Simulation summary

Formula	Space group	Functional	Result
RhSiTi	Pnma, orthorhombic	r2SCAN	unit-cell volume (Z = 4) 172.1 Å³
InRh2Ta2	I4/mmm, tetragonal	LDA	unit cell volume 161.8 Å³; number of formula units Z 2
H6Pb2Zn	P2_1/c, monoclinic	r²SCAN+rVV10	volume of the unit cell 261.0 Å³; number of formula units Z 2
ordered In0.5Ga0.5As0.5Sb0.5	Pm, monoclinic	r2SCAN	volume of the conventional unit cell 230.0 Å³; number of atoms in the cell 8; volume per atom 28.75 Å³
Bi2In5PSb2	C2/m, monoclinic	r2SCAN	volume of the conventional unit cell 566.6 Å³; number of atoms in the cell 20
CdF6He2Ti	Fm-3m, cubic	PBEsol	conventional cell volume 548.3 Å³; number of atoms in the cell 40
ordered Ge0.375Si0.625	R3m, rhombohedral	GFN1-xTB (tight binding)	unit-cell volume (hexagonal axes) 547.7 Å³; number of atoms in the cell 24
Fe2Li3O5	Immm, orthorhombic	r2SCAN	cell volume 167.6 Å³; number of formula units Z 2; volume per atom 8.380 Å³